Calculated properties

When Ir3RhFe6 [P2_1/m] is calculated with r²SCAN, the shortest Fe–Fe distance is 2.53 Å, the Fe–Ir nearest-neighbor distance is 2.54 Å and the Fe–Rh nearest-neighbor distance is 2.56 Å.

We ran HSE on Bi substituting for Sr (Bi_Sr) (6-fold site) in Sr3SiO5 [P4/ncc] (on 1 of 12 sublattice sites) and found that its computed maximum bandgap in the neighbourhood of the Fermi energy is 2.342 eV, its computed energy gap between occupied and unoccupied states is 1.751 eV, its net spin magnetisation per cell is 1 μB and its largest on-site spin moment is 0.215 μB.

When Zn4Ni2Sr3 [C2/m] is calculated with r²SCAN, the single-crystal elastic constant C46 is -3.4 GPa.

When the (110) surface of Cu7Ag [Fm-3m] (ending in half a plane of Cu over Cu3Ag) is calculated with r²SCAN, the outward relaxation of surface Cu atoms relative to the slab center is -0.25 Å.

In the lab, MnS2 (Pa-3) shows a formation enthalpy of -224 kJ/mol (298 K). We ran optB88-vdW on MnS2 [P6_3mc] (remark: doubtful: it includes the strain energy of another functional's geometry) and found that its formation energy is -0.91 eV/atom.

We ran r²SCAN on Zn4Pt3MgCa2 [P-4m2] and found that its resistivity–mean free path product along the worst axis is 23.0 ×10⁻¹⁶ Ω m².

When CuPd6Ba2Sb [C2/m] is calculated with r²SCAN, the N_5d(EF) of Ba in states/(eV·Ba atom) is 0.17, the N_4d(EF) of Pd in states/(eV·Pd atom) is 0.21, the N_3d(EF) of Cu in states/(eV·Cu atom) is 0.14, the N_5s(EF) of Sb in states/(eV·Sb atom) is 0.033 and the N_5p(EF) of Sb in states/(eV·Sb atom) is 0.65.

We ran r2SCAN+rVV10 on C8H24Br2N4 [P21/c] and found that its hull distance is 84 meV per atom, its cohesive energy of the solid is 3.95 eV/atom and its mass per unit volume is 1.69 g/cm³.

When AlPt2(100) [Pnma] (Al termination above Pt) is calculated with r²SCAN, the outward relaxation of surface Al atoms relative to the slab center is -0.29 Å.

We ran GGA-PBEsol on ZnNiBa [P6_3/mmc] and found that its ρλ product along [001] is 18.89 10⁻¹⁶ Ω m².

We ran r2SCAN+rVV10 on ScPSe2S2 [P-1] and found that its energy cost of exfoliation per unit area (ΔE_exf) is 14.9 meV/Å^2, its energy of exfoliation is 52 meV per atom, its ionisation energy I of the free-standing layer is 6.41 eV and its 1L electron affinity is 4.50 eV.

When AuNb2C [R3m] is calculated with r²SCAN, the EFG asymmetry parameter η at the C site is 0.00.

When Sr2Ag3ZnIn4 [P-4m2] is calculated with r²SCAN, the wavelength at the reflectance minimum is 420 nm and the reflectance R(λ_dip) is 41 %.

When SnGeS4 [P-42c] is calculated with GGA-PBEsol, the electron band mass is 0.23 m0.

When electron transport in ScF3 [P6/mmm] is calculated with HSE06 + SOC, the maximum PF/τ at room temperature is 20 ×10¹⁰ W/(m K² s), the maximum PF/τ at 600 K is 41 ×10¹⁰ W/(m K² s) and the maximum PF/τ at 900 K is 56 ×10¹⁰ W/(m K² s).

We ran GGA-PBEsol on SnHgCuAuS4 [I-4] (remark: without LO-TO splitting) and found that its highest optical phonon frequency at Γ is 320 cm⁻¹.